Calculated properties

WN2 in Fd-3m was studied in r2SCAN meta-GGA, where its largest linear electro-optic coefficient equals 0.00 pm/V, its maximum electro-optic figure of merit n³r equals 0.00 pm/V and its maximum electro-optic figure of merit n³r/ε (ε along the field) equals 0.00 pm/V.

NbO(PO4) in Pna21 was studied in r2SCAN meta-GGA, where its largest linear electro-optic coefficient equals 2.85 pm/V, its maximum electro-optic figure of merit n³r equals 21.1 pm/V and its maximum electro-optic figure of merit n³r/ε (ε along the field) equals 0.44 pm/V.

Li8N2Te in I41md, #109 was studied in r2SCAN meta-GGA, where its largest linear electro-optic coefficient equals 0.47 pm/V, its maximum electro-optic figure of merit n³r equals 6.06 pm/V and its maximum electro-optic figure of merit n³r/ε (ε along the field) equals 0.41 pm/V.

Within r2SCAN and r2SCAN+rVV10, ordered Cd0.5Zn0.5Te in P3m1, #156 is found to have a largest linear electro-optic coefficient of 5.74 pm/V, a maximum electro-optic figure of merit n³r of 123 pm/V and a maximum electro-optic figure of merit n³r/ε (ε along the field) of 11.7 pm/V.